crystal & symmetry & method & remark & result \\
\hline
Mg$_{8}$ZnV$_{6}$O$_{24}$ & #82 & HSE06 & - & cell volume 890.0 Å³; number of formula units Z 2; volume per atom 11.41 Å³ \\
RbScF$_{2}$Cl$_{2}$ & #123 & PET-MAD-S 1.6 (machine-learned potential) & - & unit cell volume (Z = 1) 139.4 Å³ \\
MgCdHgTe$_{3}$ & #44 & LDA & doubtful: the cell isn't fully relaxed & cell volume (Z = 2) 402.0 Å³ \\
Ra$_{3}$SiO$_{5}$ & #215 & r2SCAN & - & cell volume 178.5 Å³; number of atoms in the cell 9 \\
Zn$_{2}$Ga$_{2}$O$_{5}$ & #160 & r2SCAN+D4 & - & unit-cell volume (hexagonal axes, Z = 3) 291.4 Å³; volume per atom 10.79 Å³ \\
SrSc$_{11}$Zr$_{4}$N$_{16}$ & #139 & r2SCAN & - & cell volume V (Z = 2) 759.0 Å³ \\
MgFe3B8O16 & P2 & r2SCAN+U & - & volume of the conventional unit cell 225.4 Å³; number of atoms in the cell 28; volume per atom 8.050 Å³ \\
Li$_{2}$GaPTe & #123 & PET-OMat-S (machine-learned potential) & - & unit cell volume 101.4 Å³; number of atoms in the cell 5; volume per atom 20.27 Å³ \\